{"compound": "zinc-blende InP", "space_group": "F-43m", "method": "DFT-PBE", "unit cell volume [Å³]": 211.1, "number of atoms in the cell": 8, "volume per atom [Å³]": 26.39}
{"compound": "Mn₄NiSb₂", "space_group": "I4/mcm, tetragonal", "method": "DFT-r2SCAN", "cell volume V (Z = 4) [Å³]": 506.2}